We ran r2SCAN meta-GGA on CoMgIO6 (P312) and found that its mean net atomic charge of Mg from Bader analysis is 1.79 e, its mean net atomic charge of Co from Bader analysis is 1.52 e, its mean net atomic charge of I from Bader analysis is 3.60 e and its mean net atomic charge of O from Bader analysis is -1.15 e.

When YSr5S6 (C2/m) is calculated with r2SCAN+rVV10, the color coordinate L* is 36, the colour parameter a* is -2, the b* value is -10 and the colour coordinate C* (CIELAB) is 10.

We ran r2SCAN meta-GGA on beta-UO2(SO4) (P21/c) and found that its dNN(S–O) is 1.47 Å and its dNN(U–O) is 1.75 Å.

We ran r2SCAN meta-GGA on Rh2ZnAl (Fm-3m) and found that its mean net atomic charge of Rh from Bader analysis is -1.24 e, its mean net atomic charge of Zn from Bader analysis is 0.47 e and its mean net atomic charge of Al from Bader analysis is 2.02 e.

We ran r2SCAN+rVV10 shifted to the HSE06 gap on C6H4ClCu2N5 (Cc) and found that its index of refraction along b at a wavelength of 589 nm is 1.84, its refractive index at 589 nm nearly normal to the ab plane is 2.15 and its n(589 nm) at 6° from the a axis is 2.50.

When electrons in YbCs2Cl4 (I4/mmm) is calculated with r2SCAN+SOC (remark: The undoped crystal's own electrons and holes change the coefficient by 10 μV/K or more up to 10¹⁹ per cm³ at 600 K and up to 10²⁰ at 900 K, and the second set's often at heavier doping and lower temperature too. Those values hang on the gap, and on giving electrons and holes the same relaxation time. r2SCAN usually makes a gap too narrow), the thermopower at 600 K for a doping level of 1e+18 cm⁻³ is -232 uV/K, the thermopower at 600 K for a doping level of 1e+19 cm⁻³ is -216 uV/K and the thermopower at 600 K for a doping level of 1e+20 cm⁻³ is -121 uV/K.

We ran r2SCAN meta-GGA on AlIrNiMg (F-43m) and found that its Im ε_inter at ħω = 0.5 eV is 105, its Im ε_inter at ħω = 0.75 eV is 41, its Im ε_inter at ħω = 1 eV is 35, its Im ε_inter at ħω = 1.25 eV is 24, its Im ε_inter at ħω = 1.5 eV is 20 and its Im ε_inter at ħω = 2 eV is 14.

We ran r2SCAN meta-GGA on SnCu4Sb (F-43m) and found that its formation energy from the elements is 0.2 eV atom⁻¹.

When CdPb3S4 (R-3m) is calculated with HSEsol+SOC, the calculated Eg (direct) is 0.673 eV.

When two-layer HfTeS4 is calculated with r2SCAN+rVV10, the out-of-plane interlayer stiffness is 49.9 GPa/nm, the shear stiffness Ks is 13.8 GPa/nm and the interlayer gap between outermost atomic planes is 2.942 Å.

When Ni7Mg3B2 (R-3m) is calculated with r2SCAN meta-GGA, the DOS at the Fermi level is 0.44 per eV per atom.

We ran r2SCAN meta-GGA on CuPt2Ni9 (P4/mmm) and found that its product of resistivity and electron mean free path along the least favourable axis is 8.01 ×10⁻¹⁶ Ω m² and its current spin polarisation P is 46 %.